DFT results

Calculations on Cr6AlSi2B6 (space group Cmmm, no. 65) (spin-orbit: if heavy) with r2SCAN meta-GGA yield a ratio of the highest to the lowest resistivity by direction in r2SCAN, with any correction for spin-orbit coupling of 3.42, a phonon-limited resistivity at 77 K by Ziman's formula in r2SCAN, with any correction for spin-orbit coupling of 0.67 μΩ cm, a rise of the phonon-limited resistivity with temperature at 300 K in r2SCAN, with any correction for spin-orbit coupling of 0.485 % per K, a Drude lifetime of the electrons at 300 K in r2SCAN, with any correction for spin-orbit coupling of 34.1 fs, a plasma energy in r2SCAN, with any correction for spin-orbit coupling of 3.16 eV and a resistivity at 300 K of a square wire 8 nm wide in r2SCAN, with any correction for spin-orbit coupling of 16.8 μΩ cm.
With r2SCAN+SOC, we obtain for valence-band holes in Sr2PdO3 (space group Immm, no. 71) (remark: The undoped crystal's own electrons and holes change the coefficient by 10 μV/K or more up to 10¹⁹ per cm³ at 600 K and up to 10²⁰ at 900 K, and the second set's often at heavier doping and lower temperature too. Those values, of which some even have their sign reversed, hang on the gap, and on giving electrons and holes the same relaxation time. r2SCAN usually makes a gap too narrow. HSE06 gives these bands a gap of 2.03 eV) a highest power factor over relaxation time (300 K) of 30 ×10¹⁰ W/(m K² s), a highest power factor over relaxation time (600 K) of 53 ×10¹⁰ W/(m K² s) and a highest power factor over relaxation time (900 K) of 67 ×10¹⁰ W/(m K² s).
With r2SCAN meta-GGA, we obtain for Ca2Au5Al2 (space group P4/mmm, no. 123) a states at Fermi level with spin-orbit coupling of 0.33 per eV per atom.
With r2SCAN meta-GGA, we obtain for TiZn4 (space group Imma) (remark: metallic, and in good metals electrons carry most of the heat) a bulk over shear modulus of 2.18, a longitudinal sound speed of 4.95 km/s, a transverse sound speed of 2.64 km/s, a mean sound speed of 2.95 km/s, a Debye temperature of 360 K and a minimum lattice thermal conductivity of 0.95 W/(m K).
With r2SCAN meta-GGA, we obtain for Ti5SbP2 (space group I4/mcm, no. 140) a unscreened plasma energy of free electrons of 2.33 eV, a least unscreened plasma energy over polarisations of 2.00 eV, a lowest plasmon of 19.30 eV, a plasmonic quality −ε1/ε2 at 633 nm of 0.08, a sunlight absorbed by an opaque piece of 45 % and a daylight through a 10 nm film of 29 %.
With r2SCAN with HSE06 band edges, we obtain for antisite copper on the barium sublattice (Cu_{Ba}) in BaCu6Ge2S8 (space group Pbcm, no. 57) (under the most favorable growth conditions for the defect) a formation energy with Fermi level at valence band top (charge 0) of 1.83 eV, a formation energy with Fermi level at valence band top (charge -1) of 1.92 eV, a formation energy with Fermi level at valence band top (charge -2) of 4.18 eV and a formation energy with Fermi level at valence band top (charge -3) of 5.83 eV.
Calculations on PtSiS (space group Pca2_1, no. 29) with r2SCAN meta-GGA yield a shear modulus of 90.7 GPa, a Young's modulus of 228 GPa, a Poisson ratio of 0.26, a density of 8.64 g/cm³, a hydrostatic bulk modulus of 156 GPa and a universal anisotropy index of 0.35.
Calculations on Ba2MgIn2As4 (space group C2/m, no. 12) with r2SCAN+rVV10 yield a bulk over shear modulus of 1.91, a longitudinal sound speed of 3.74 km/s, a transverse sound speed of 2.08 km/s, a mean sound speed of 2.31 km/s, a Debye temperature of 228 K and a minimum lattice thermal conductivity of 0.48 W/(m K).
With r2SCAN+rVV10 with HSE06 band edges, we obtain for a vacancy on the magnesium sublattice (V_{Mg}) in MgSnAsP (space group I2_12_12_1, no. 24) (under the most favorable growth conditions for the defect) a formation energy with Fermi level in mid gap of 2.39 eV.
With r2SCAN meta-GGA, we obtain for Sr2MnPt4Sb3 (space group P-4m2, no. 115) a field gradient Vzz (Sr) of -0.46 ×10²¹ V/m², a field gradient's asymmetry (Sr) of 0.14, a quadrupole coupling size (Sr) of 3.43 MHz, a highest NQR line (Sr) of 0.571 MHz, a field gradient Vzz (Mn) of 3.21 ×10²¹ V/m² and a field gradient's asymmetry (Mn) of 0.00.
Calculations on the (100) facet of SrCaCr2O8 (space group I-4m2, no. 119) (7.4 Å slab) with HSEsol yield a surface ionization energy of 8.41 eV.
With r2SCAN meta-GGA, we obtain for NaRaCuF6 (space group P312, no. 149) a hole mass (in the ab plane) of 32 m_e.
Calculations on Mo3Zr on amorphous Al2O3 with r2SCAN with HSE06 band edges (remark: a learned potential made the glass; doubtful) yield a hole barrier of 4.675 eV.
With r2SCAN meta-GGA, we obtain for Sc5Zn2Sb (space group I4/mcm) a states at Fermi level with spin-orbit coupling of 0.70 per eV per atom.
With r2SCAN meta-GGA, we obtain for Sr2Ni4GeSb3 (space group P-4m2, no. 115) an electrons per atom (filled shells, Sb 5s) of 1.7, a band centre from the Fermi level (filled shells, Sb 5s) of -9.96 eV, an electrons per atom (filled shells, Sb 5p) of 3.9 and a band centre from the Fermi level (filled shells, Sb 5p) of -3.46 eV.
With r2SCAN+U, we obtain for LTT La2NiO4 an electron density of states mass of 0.86 m_e, an effective density of conduction states at 300 K of 2e+19 per cm³, a distance to the next conduction band of its spin of 0.21 eV, a hole mass of 1.1 m_e, a hole density of states mass of 4.0 m_e and an effective density of valence states at 300 K of 2e+20 per cm³.
Calculations on an oxygen interstitial (O_{i}) in AgSnO(PO4) (space group C2/c, no. 15) with HSE06 hybrid DFT (remark: further charges may be stable) yield a transition level above valence band (-1/-2) of 2.01 eV and a transition level below conduction band (-1/-2) of 1.19 eV.
Calculations on Ta2W3Ti2 (space group R-3m) (on the lattice of Ta2W3Mo2) with r2SCAN meta-GGA yield a bulk modulus of 225 GPa.
With HSE06 hybrid DFT, we obtain for C on N's site in amorphous Hf2Si2O5N2 (mean over sites) (remark: this method missed its lab check in oxides; a learned potential made the glass) a vertical level above valence band (charge +2 to +1) of 2.78 eV, a vertical level below conduction band (charge +2 to +1) of 1.61 eV, a vertical level above valence band (charge +1 to +2) of 0.40 eV, a vertical level below conduction band (charge +1 to +2) of 3.95 eV, a vertical level above valence band (charge 0 to +1) of -0.01 eV and a vertical level below conduction band (charge 0 to +1) of 4.39 eV.
Calculations on NaInO2 (space group R-3m) with r2SCAN meta-GGA yield an energy above hull of 0.0 meV/atom, a cohesive energy of 4.17 eV/atom and a density of 5.70 g/cm³.
With r2SCAN meta-GGA, we obtain for CaY(BO3)2 (space group R-3, no. 148) a net moment of 0.10 μB per atom.
With r2SCAN+U, we obtain for the (010) facet of α-manganese molybdate (terminated by 2 O (out of 6 O), with Mn, half a layer of Mo, 4 O (out of 6 O) and Mn2Mo2O4 beneath, from the bulk band edges) a surface ionization energy of 5.89 eV.
Calculations on Ba2CoKN (space group P4/mmm) with BEEF-vdW yield a volume of 27.9 Å³ per atom.
Calculations on Ti3GaO (space group Cmcm) with r2SCAN meta-GGA yield a resistivity times mean free path along worst axis of 33.6 ×10⁻¹⁶ Ω m².